First-principles data

* Be2 Co1 Mn1 Ni3 Si1 [P4/nmm]: r²SCAN unit cell volume 319.7 Å³, number of formula units Z 4, volume per atom 9.990 Å³
* H3 Lu1 O3 [P6<sub>3</sub>]: PET-MAD-S 1.6 (machine-learned potential) volume of the unit cell (Z = 2) 113.7 Å³
* Hf1 O6 Pb2 Sn1 [R3m]: GGA-PBEsol unit cell volume (hexagonal axes, 30 atoms) 418.6 Å³, volume per atom 13.95 Å³
* Cd1 Mg1 Te2 [Pmn2<sub>1</sub>]: rSCAN unit-cell volume (8 atoms) 276.3 Å³, volume per atom 34.53 Å³